With r2SCAN with spin–orbit coupling, we obtain for Ba3SnO in Imma (remark: The undoped crystal's own electrons and holes change the coefficient by 10 μV/K or more up to 10¹⁹ per cm³ at 300 K, up to 10²⁰ at 600 K and up to 10²⁰ at 900 K, and the second set's often at heavier doping and lower temperature too. Those values hang on the gap, and on giving electrons and holes the same relaxation time. r2SCAN can close a real gap) a undoped Seebeck coefficient (300 K) of -2 μV/K, a undoped Seebeck coefficient (600 K) of 26 μV/K and a undoped Seebeck coefficient (900 K) of 26 μV/K.
Calculations on tetragonal CuSnSeF in P4/nmm with HSE06 with spin–orbit coupling yield a undoped Seebeck coefficient (a, 600 K) of -148 μV/K, a undoped Seebeck coefficient (a, 900 K) of -83 μV/K, a undoped Seebeck coefficient (c, 600 K) of -1030 μV/K and a undoped Seebeck coefficient (c, 900 K) of -760 μV/K.
With r2SCAN with spin–orbit coupling, we obtain for TiBe in Pm-3m (remark: The undoped crystal's own electrons and holes change the coefficient by 10 μV/K or more up to 10²¹ per cm³ at 300 K, up to 10²¹ at 600 K and up to 10²¹ at 900 K, and the second set's often at heavier doping and lower temperature too. Those values hang on the overlap, and on giving electrons and holes the same relaxation time. HSE06 gives these bands no gap) a undoped Seebeck coefficient (300 K) of 24 μV/K, a undoped Seebeck coefficient (600 K) of 29 μV/K and a undoped Seebeck coefficient (900 K) of 19 μV/K.
With r2SCAN with spin–orbit coupling, we obtain for HgZnSe2 in Cm (remark: The undoped crystal's own electrons and holes change the coefficient by 10 μV/K or more up to 10¹⁸ per cm³ at 600 K and up to 10¹⁹ at 900 K, and the second set's often at heavier doping and lower temperature too. Those values, of which some even have their sign reversed, hang on the gap, and on giving electrons and holes the same relaxation time. r2SCAN usually makes a gap too narrow. HSE06 gives these bands a gap of 0.84 eV) a undoped Seebeck coefficient (third, 300 K) of -491 μV/K, a undoped Seebeck coefficient (third, 600 K) of -250 μV/K and a undoped Seebeck coefficient (third, 900 K) of -174 μV/K.